DFT results

BaCu4S4 (I4/m) | r²SCANh | cell volume V: 338.9 Å³ | number of formula units Z: 2 | volume per atom: 18.83 Å³
C₁₂H₂₀CoN₁₀O₆ (P1̄) | r²SCAN+rVV10 | cell volume V (49 atoms): 451.8 Å³